- Ti5Si2As in I4/mcm: r2SCAN mean Bader charge (Ti) 1.05 e, mean Bader charge (Si) -1.70 e, mean Bader charge (As) -1.85 e
- rhombohedral Mn$_2$Ra$_3$O$_8$ in R-3m: r2SCAN+U mean Bader charge (Ra) 1.68 e, mean Bader charge (Mn) 1.95 e, mean Bader charge (O) -1.11 e
- trigonal NbTiBiO$_6$ in P-31c: r2SCAN mean Bader charge (Bi) 2.12 e, mean Bader charge (Ti) 2.34 e, mean Bader charge (Nb) 2.86 e, mean Bader charge (O) -1.22 e
- orthorhombic Au$_2$AgPS$_4$ in I222: r2SCAN+rVV10 mean Bader charge (Ag) 0.48 e, mean Bader charge (Au) 0.16 e, mean Bader charge (P) 1.28 e, mean Bader charge (S) -0.52 e
- Nd2B8O15 in P2/c: r2SCAN mean Bader charge (Nd) 2.32 e, mean Bader charge (B) 2.44 e, mean Bader charge (O) -1.61 e
- Ag6NbCl12 in R-3: r2SCAN+rVV10 mean Bader charge (Ag) 0.69 e, mean Bader charge (Nb) 2.39 e, mean Bader charge (Cl) -0.54 e
- orthorhombic Co$_2$NaF$_5$ in Cmcm: r2SCAN+U mean Bader charge (Na) 0.92 e, mean Bader charge (Co) 1.54 e, mean Bader charge (F) -0.80 e
- hexagonal Au$_7$Mg$_{12}$Sr$_2$ in P-6: r2SCAN mean Bader charge (Sr) 1.39 e, mean Bader charge (Mg) 1.48 e, mean Bader charge (Au) -2.93 e
- monoclinic Zn$_{11}$PtY in C2/m: r2SCAN mean Bader charge (Y) 1.66 e, mean Bader charge (Pt) -1.30 e, mean Bader charge (Zn) -0.03 e
- monoclinic Dy$_2$LaRb$_3$Te$_6$ in C2/m: r2SCAN+rVV10 mean Bader charge (Rb) 0.78 e, mean Bader charge (La) 1.76 e, mean Bader charge (Dy) 1.80 e, mean Bader charge (Te) -1.28 e
- tetragonal ordered Ba$_{0.75}$Sr$_{0.05}$Ca$_{0.2}$ in P4/mmm: r2SCAN mean Bader charge (Ba) 0.29 e, mean Bader charge (Sr) -0.53 e, mean Bader charge (Ca) -0.96 e
- monoclinic PdNbSi in P2$_1$/m: r2SCAN mean Bader charge (Nb) 1.14 e, mean Bader charge (Pd) -0.91 e, mean Bader charge (Si) -0.23 e
- Y6Au5 in Immm: r2SCAN mean Bader charge (Y) 1.66 e, mean Bader charge (Au) -2.00 e
- monoclinic ZnCoY$_2$ in P2$_1$/m: r2SCAN mean Bader charge (Y) 1.45 e, mean Bader charge (Co) -1.67 e, mean Bader charge (Zn) -1.23 e
- YAlB4 in Cmmm: r2SCAN mean Bader charge (Y) 1.71 e, mean Bader charge (Al) 2.17 e, mean Bader charge (B) -0.97 e
- La5CuZn4 in P4/mmm: r2SCAN mean Bader charge (La) 1.13 e, mean Bader charge (Cu) -1.24 e, mean Bader charge (Zn) -1.11 e
- orthorhombic Pd$_7$Mg$_3$P$_2$ in Cmmm: r2SCAN mean Bader charge (Mg) 1.62 e, mean Bader charge (Pd) -0.65 e, mean Bader charge (P) -0.16 e
- rhombohedral barium fluorozirconate in R-3m: r2SCAN mean Bader charge (Ba) 1.79 e, mean Bader charge (Zr) 2.87 e, mean Bader charge (F) -0.78 e
- tetragonal MgAg$_2$GeSe$_4$ in I-4: r2SCAN+rVV10 mean Bader charge (Ag) 0.34 e, mean Bader charge (Mg) 1.64 e, mean Bader charge (Ge) 1.06 e, mean Bader charge (Se) -0.84 e
- Mg2InGe in P21/m: r2SCAN mean Bader charge (Mg) 1.52 e, mean Bader charge (In) -0.83 e, mean Bader charge (Ge) -2.20 e
- Rb2U2ZrS6 in C2/m: r2SCAN+rVV10 mean Bader charge (Rb) 0.82 e, mean Bader charge (U) 1.96 e, mean Bader charge (Zr) 2.09 e, mean Bader charge (S) -1.28 e
- tetragonal CuZr$_2$Mg in P4mm: r2SCAN mean Bader charge (Mg) 1.25 e, mean Bader charge (Zr) 0.19 e, mean Bader charge (Cu) -1.63 e
- orthorhombic Bi$_2$Sr$_2$O$_5$ in Ima2: r2SCAN mean Bader charge (Sr) 1.60 e, mean Bader charge (Bi) 1.74 e, mean Bader charge (O) -1.34 e
- La3Rh4Zn4 in Immm: r2SCAN mean Bader charge (La) 1.44 e, mean Bader charge (Rh) -1.12 e, mean Bader charge (Zn) 0.04 e